1. L12 LaPd3 (#221): r²SCAN resistivity rise at 300 K 0.35 % per K, resistivity at 77 K 1.6 μΩ cm, resistivity of 8nm wire along best of three axes at 300 K 18 μΩ cm, current weighted mean free path at 300 K 25 nm, Drude lifetime at 300 K 29 fs, electronic thermal conductivity by Wiedemann Franz at 300 K 93 W/(m K)
2. B19 WIr (#51): r²SCAN resistivity rise at 300 K 0.36 % per K, resistivity at 77 K 1.8 μΩ cm, resistivity of 8nm wire along best of three axes at 300 K 18 μΩ cm, current weighted mean free path at 300 K 7.8 nm, Drude lifetime at 300 K 9.3 fs, electronic thermal conductivity by Wiedemann Franz at 300 K 62 W/(m K)